First-principles data

r2SCAN meta-GGA run on Pb3Au2Hg2Sb4 (No. 164) finished: unit cell volume (Z = 1) = 313.2 Å³
DFT (PBEsol) run on SrN6 (No. 11) finished: unit cell volume = 196.2 Å³, number of formula units Z = 2
DFT-LDA run on AsSbSeTe2 (No. 12) finished: unit cell volume = 553.2 Å³, number of formula units Z = 4
DFT (PBEsol) run on In3PAs2 (I-4m2) finished: unit cell volume = 327.4 Å³, number of atoms in the cell = 12, volume per atom = 27.28 Å³
PET-OMat-S (machine-learned potential) run on In2GaN3 (No. 164) finished: unit cell volume (6 atoms) = 71.77 Å³
DFT (PBE) run on Ge3SiO8 (No. 12) finished: unit cell volume = 223.2 Å³, number of atoms in the cell = 24, volume per atom = 9.300 Å³
r2SCAN meta-GGA run on MgHf2B3 (No. 164) finished: unit cell volume = 155.9 Å³, number of formula units Z = 2
DFT (PBE) run on CsPb2Br2Cl3 (No. 108) finished: unit cell volume (32 atoms) = 1105 Å³
r2SCAN meta-GGA run on Na2Ca2SbBi (No. 99) finished: unit cell volume = 214.1 Å³, number of formula units Z = 1
r2SCAN+rVV10 run on cubic TiSnO3 (Pm-3m) finished: unit cell volume (Z = 1) = 59.60 Å³
HSE06 hybrid DFT run on Sn3WO6 (No. 148) finished: unit cell volume (hexagonal axes, Z = 6) = 898.2 Å³
optB86b-vdW run on SmSI (R-3m) finished: unit cell volume (hexagonal axes, 18 atoms) = 584.3 Å³, volume per atom = 32.46 Å³
BEEF-vdW run on CaO3 (No. 41) finished: unit cell volume = 206.2 Å³, number of formula units Z = 4, volume per atom = 12.89 Å³
r2SCAN meta-GGA run on Mg4MnSe4Te (No. 82) finished: unit cell volume = 548.9 Å³, number of formula units Z = 2, volume per atom = 27.44 Å³
SevenNet-l3i5 (machine-learned potential) run on WCo4 (I4/m) finished: unit cell volume = 116.3 Å³, number of atoms in the cell = 10
r2SCAN meta-GGA run on Nb5Mo (No. 123) finished: unit cell volume = 105.1 Å³, number of formula units Z = 1